DFT results

r²SCAN+rVV10 with HSE06 band edges run on monoclinic silicon diselenide [P2₁/c, #14], substitutional arsenic on the selenium site (As(Se)), Wyckoff 4e, x = 0.42, y = 0.17, z = 0.4 finished: E(0/+1) - E_VBM = 0.30 eV, E(−1/0) - E_VBM = 1.54 eV, E_CBM - E(−1/0) = 1.54 eV
HSE06 run on tetragonal ordered CuIn₀.₅Al₀.₅S₂ [I-42m, #121], substitutional magnesium on the copper site (Mg(Cu)) finished: E(0/+1) - E_VBM = 1.73 eV, E_CBM - E(0/+1) = 0.03 eV
r²SCAN with HSE06 band edges run on rhombohedral RbDyO₂ [R-3m, #166], substitutional manganese on the dysprosium site (Mn(Dy)) (remark: 4f levels left out) finished: E(−1/0) - E_VBM = 2.93 eV, E_CBM - E(−1/0) = 2.15 eV
r²SCAN+rVV10 with HSE06 band edges run on monoclinic Rb₃Tl₂I₅ [C2/m, #12], substitutional tellurium on the iodine site (Te(I)), direct coordinates 0 0 0.5, Wyckoff symbol 2c finished: E(−1/0) - E_VBM = 1.57 eV, E_CBM - E(−1/0) = 2.23 eV